{"compound": "KTaS₅", "space_group": "P2₁/c", "method": "r2SCAN meta-GGA", "energy above hull [meV/atom]": 0.0, "cohesive energy [eV/atom]": 4.32, "density [g/cm³]": 3.77, "formation energy with spin-orbit coupling [eV/atom]": -0.949}
{"compound": "Rb(O₂)₃", "space_group": "C2/c", "method": "r2SCAN meta-GGA", "energy above hull [meV/atom]": 0.0, "cohesive energy [eV/atom]": 2.98, "density [g/cm³]": 2.82}
{"compound": "Li₂MnCl₅", "space_group": "Cm", "method": "r2SCAN+U", "energy above hull [meV/atom]": 37, "density [g/cm³]": 2.18}
{"compound": "RhTaO₄", "space_group": "I4₁md", "method": "r2SCAN meta-GGA", "energy above hull [meV/atom]": 12, "cohesive energy [eV/atom]": 6.31, "density [g/cm³]": 8.58, "formation energy with spin-orbit coupling [eV/atom]": -2.184}